Computed values

At the DFT (r2SCAN) level, LaNi2PtB [No. 74] shows an energy above hull of 43 meV/atom, a cohesive energy of 5.69 eV/atom, a states at Fermi level of 0.51 per eV per atom, an unenhanced Sommerfeld coefficient of 6.05 mJ/(mol K²), a density of 9.80 g/cm³ and a formation energy with spin-orbit coupling of -0.666 eV/atom.
According to DFT (r2SCAN), Sr2Ca2Pt3 [No. 166] has an energy above hull of 59 meV/atom, a cohesive energy of 4.38 eV/atom, a states at Fermi level of 0.29 per eV per atom, an unenhanced Sommerfeld coefficient of 4.83 mJ/(mol K²), a density of 7.70 g/cm³ and a formation energy with spin-orbit coupling of -0.786 eV/atom.
At the DFT (r2SCAN) level, Y4MgAg2Au [No. 166] shows an energy above hull of 32 meV/atom, a cohesive energy of 3.84 eV/atom, a states at Fermi level of 0.72 per eV per atom, an unenhanced Sommerfeld coefficient of 13.60 mJ/(mol K²), a density of 6.73 g/cm³ and a formation energy with spin-orbit coupling of -0.434 eV/atom.
According to DFT (r2SCAN), Y2CuAu [No. 225] has an energy above hull of 32 meV/atom, a cohesive energy of 4.46 eV/atom, a states at Fermi level of 0.52 per eV per atom, an unenhanced Sommerfeld coefficient of 4.92 mJ/(mol K²), a density of 8.27 g/cm³ and a formation energy with spin-orbit coupling of -0.589 eV/atom.
According to DFT (r2SCAN), TaNb3In2C2 [P3m1] has an energy above hull of 14 meV/atom, a cohesive energy of 6.42 eV/atom, a states at Fermi level of 0.41 per eV per atom, an unenhanced Sommerfeld coefficient of 7.76 mJ/(mol K²), a density of 9.40 g/cm³ and a formation energy with spin-orbit coupling of -0.514 eV/atom.
At the DFT (r2SCAN) level, MgZrRhGa [No. 216] shows an energy above hull of 100 meV/atom, a cohesive energy of 4.52 eV/atom, a states at Fermi level of 0.54 per eV per atom, an unenhanced Sommerfeld coefficient of 5.04 mJ/(mol K²) and a density of 7.04 g/cm³.
According to DFT (r2SCAN), La8Rh5Ir [I-4] has an energy above hull of 5 meV/atom, a cohesive energy of 5.44 eV/atom, a states at Fermi level of 0.71 per eV per atom, an unenhanced Sommerfeld coefficient of 23.5 mJ/(mol K²), a density of 8.30 g/cm³ and a formation energy with spin-orbit coupling of -0.733 eV/atom.
According to r²SCAN+rVV10, Ba6Pt2Br3Cl [No. 12] has an energy above hull of 33 meV/atom, a cohesive energy of 4.26 eV/atom, a states at Fermi level of 0.43 per eV per atom, an unenhanced Sommerfeld coefficient of 12.2 mJ/(mol K²), a density of 5.79 g/cm³ and a formation energy with spin-orbit coupling of -1.631 eV/atom.
According to DFT (r2SCAN), Pd5Te2 [No. 12] has an energy above hull of 32 meV/atom, a cohesive energy of 3.85 eV/atom, a states at Fermi level of 0.53 per eV per atom, an unenhanced Sommerfeld coefficient of 8.68 mJ/(mol K²), a density of 10.67 g/cm³ and a formation energy with spin-orbit coupling of -0.259 eV/atom.
At the DFT (r2SCAN) level, Sc4As2SeS [P2/m] shows an energy above hull of 15 meV/atom, a cohesive energy of 5.23 eV/atom, a states at Fermi level of 0.40 per eV per atom, an unenhanced Sommerfeld coefficient of 7.60 mJ/(mol K²) and a density of 4.61 g/cm³.
According to DFT (r2SCAN), TaVMoFe [No. 216] has an energy above hull of 131 meV/atom, a cohesive energy of 5.77 eV/atom, a states at Fermi level of 0.57 per eV per atom, an unenhanced Sommerfeld coefficient of 5.36 mJ/(mol K²), a density of 10.9 g/cm³ and a formation energy with spin-orbit coupling of -0.039 eV/atom.
According to DFT (r2SCAN), La3CoSn [No. 2] has an energy above hull of 72 meV/atom, a cohesive energy of 4.37 eV/atom, a states at Fermi level of 0.69 per eV per atom, an unenhanced Sommerfeld coefficient of 8.15 mJ/(mol K²), a density of 6.95 g/cm³ and a formation energy with spin-orbit coupling of -0.418 eV/atom.
According to DFT (r2SCAN), Zr3Ir2PdZn3 [No. 189] has an energy above hull of 11 meV/atom, a cohesive energy of 5.16 eV/atom, a states at Fermi level of 0.63 per eV per atom, an unenhanced Sommerfeld coefficient of 13.41 mJ/(mol K²), a density of 10.39 g/cm³ and a formation energy with spin-orbit coupling of -0.728 eV/atom.
At the DFT (r2SCAN) level, Fe3Se4 (triiron tetraselenide) [No. 12] shows an energy above hull of 83 meV/atom, a cohesive energy of 3.77 eV/atom, a states at Fermi level of 0.46 per eV per atom, an unenhanced Sommerfeld coefficient of 7.49 mJ/(mol K²) and a density of 5.58 g/cm³. In experiments on it, the density is 6.52 g/cm³ (monoclinic, pseudo NiAs type, powder, 293 K, X-ray density from cell, neutron diffraction).
According to DFT (r2SCAN), AgSnTeS4 [No. 74] has an energy above hull of 122 meV/atom, a cohesive energy of 3.01 eV/atom, a states at Fermi level of 0.33 per eV per atom, an unenhanced Sommerfeld coefficient of 5.46 mJ/(mol K²), a density of 4.76 g/cm³ and a formation energy with spin-orbit coupling of -0.119 eV/atom.
At the DFT (r2SCAN) level, CaHfTiPt2 [No. 119] shows an energy above hull of 75 meV/atom, a cohesive energy of 5.80 eV/atom, a states at Fermi level of 0.46 per eV per atom, an unenhanced Sommerfeld coefficient of 5.45 mJ/(mol K²), a density of 10.18 g/cm³ and a formation energy with spin-orbit coupling of -0.904 eV/atom.
According to r²SCAN+rVV10, Y6Au2TeSe3 [C2/m] has an energy above hull of 40 meV/atom, a cohesive energy of 5.28 eV/atom, a states at Fermi level of 0.40 per eV per atom, an unenhanced Sommerfeld coefficient of 11.4 mJ/(mol K²), a density of 7.08 g/cm³ and a formation energy with spin-orbit coupling of -1.597 eV/atom.
According to DFT (r2SCAN), Li2RhAl [No. 216] has an energy above hull of 99 meV/atom, a cohesive energy of 3.53 eV/atom, a states at Fermi level of 0.31 per eV per atom, an unenhanced Sommerfeld coefficient of 2.88 mJ/(mol K²) and a density of 4.51 g/cm³.
According to DFT (r2SCAN), La2Fe2Ga [Immm] has an energy above hull of 218 meV/atom, a cohesive energy of 4.09 eV/atom, a states at Fermi level of 0.72 per eV per atom, an unenhanced Sommerfeld coefficient of 8.55 mJ/(mol K²) and a density of 6.84 g/cm³.
At the DFT (r2SCAN) level, ScFe4B4 [P21/m] shows an energy above hull of 162 meV/atom, a cohesive energy of 5.57 eV/atom, a states at Fermi level of 0.47 per eV per atom, an unenhanced Sommerfeld coefficient of 9.99 mJ/(mol K²) and a density of 6.07 g/cm³.
According to DFT (r2SCAN), PdCu2Au [No. 59] has an energy above hull of 13 meV/atom, a cohesive energy of 3.95 eV/atom, a states at Fermi level of 0.27 per eV per atom, an unenhanced Sommerfeld coefficient of 2.56 mJ/(mol K²), a density of 12.93 g/cm³ and a formation energy with spin-orbit coupling of -0.134 eV/atom.
At the DFT (r2SCAN) level, La5Pt2Si2 [Cmce] shows an energy above hull of 48 meV/atom, a cohesive energy of 5.41 eV/atom, a states at Fermi level of 0.90 per eV per atom, an unenhanced Sommerfeld coefficient of 19.08 mJ/(mol K²), a density of 7.72 g/cm³ and a formation energy with spin-orbit coupling of -0.909 eV/atom.
At the DFT (r2SCAN) level, Sc2MgAu [No. 123] shows an energy above hull of 66 meV/atom, a cohesive energy of 3.77 eV/atom, a states at Fermi level of 0.28 per eV per atom, an unenhanced Sommerfeld coefficient of 2.60 mJ/(mol K²), a density of 6.35 g/cm³ and a formation energy with spin-orbit coupling of -0.492 eV/atom.
At the DFT (r2SCAN) level, ScPd4Ag [No. 12] shows an energy above hull of 76 meV/atom, a cohesive energy of 4.41 eV/atom, a states at Fermi level of 0.37 per eV per atom, an unenhanced Sommerfeld coefficient of 5.16 mJ/(mol K²) and a density of 10.08 g/cm³.
According to DFT (r2SCAN), PdSbAs2 [No. 12] has an energy above hull of 92 meV/atom, a cohesive energy of 3.26 eV/atom, a states at Fermi level of 0.34 per eV per atom, an unenhanced Sommerfeld coefficient of 3.16 mJ/(mol K²), a density of 7.51 g/cm³ and a formation energy with spin-orbit coupling of -0.164 eV/atom.
At the DFT (r2SCAN) level, Lu3Mn3Ga2Si [P-62m] shows an energy above hull of 14 meV/atom, a cohesive energy of 4.20 eV/atom, a states at Fermi level of 0.42 per eV per atom, an unenhanced Sommerfeld coefficient of 8.91 mJ/(mol K²) and a density of 8.44 g/cm³.
According to DFT (r2SCAN), Zr4NbAl3 [No. 12] has an energy above hull of 80 meV/atom, a cohesive energy of 5.36 eV/atom, a states at Fermi level of 0.77 per eV per atom, an unenhanced Sommerfeld coefficient of 14.48 mJ/(mol K²) and a density of 5.62 g/cm³.
At the DFT (r2SCAN) level, Ag3Zn4Ga2 [No. 156] shows an energy above hull of 70 meV/atom, a cohesive energy of 2.21 eV/atom, a states at Fermi level of 0.26 per eV per atom, an unenhanced Sommerfeld coefficient of 5.49 mJ/(mol K²) and a density of 8.29 g/cm³.
According to DFT (r2SCAN), Sc2AgAl [No. 123] has an energy above hull of 2 meV/atom, a cohesive energy of 4.00 eV/atom, a states at Fermi level of 0.57 per eV per atom, an unenhanced Sommerfeld coefficient of 5.36 mJ/(mol K²) and a density of 4.73 g/cm³.
At the r²SCAN+rVV10 level, Sn6SeS5 [No. 12] shows an energy above hull of 86 meV/atom, a cohesive energy of 3.67 eV/atom, a states at Fermi level of 0.002 per eV per atom, an unenhanced Sommerfeld coefficient of 0.06 mJ/(mol K²), a density of 5.37 g/cm³ and a formation energy with spin-orbit coupling of -0.418 eV/atom.
According to DFT (r2SCAN), Ba8PdPtAu2 [P2/m] has an energy above hull of 0.0 meV/atom, a cohesive energy of 3.33 eV/atom, a states at Fermi level of 0.56 per eV per atom, an unenhanced Sommerfeld coefficient of 15.7 mJ/(mol K²), a density of 5.31 g/cm³ and a formation energy with spin-orbit coupling of -0.567 eV/atom.
At the DFT (r2SCAN) level, Y2RuRhGa [No. 44] shows an energy above hull of 1 meV/atom, a cohesive energy of 5.28 eV/atom, a states at Fermi level of 0.53 per eV per atom, an unenhanced Sommerfeld coefficient of 6.25 mJ/(mol K²) and a density of 7.53 g/cm³.